| crystal | space group | method | largest longitudinal piezoelectric stress constant [C/m²] | maximum longitudinal piezoelectric coefficient d33* [pC/N] | highest piezoelectric d constant for shear deformation [pC/N] | hydrostatic piezoelectric strain coefficient (magnitude) [pC/N] | piezoelectric voltage constant g33 maximized over crystal orientation [mV m/N] | maximum thickness-mode electromechanical coupling coefficient k_t² [%] |
|---|---|---|---|---|---|---|---|---|
| Ge1 Ir1 Mn1 Ti1 | No. 216 | r2SCAN meta-GGA | 0.62 | 2.6 | 4.5 | 0.0 | 5.7 | 0.2 |